[anisotropic Eliashberg theory in r2SCAN] trigonal strontium silicide SrSi2 in P-3m1, No. 164, spin-orbit: if heavy: Tc (anisotropic Eliashberg, r2SCAN, any SOC correction included) = 0.0 K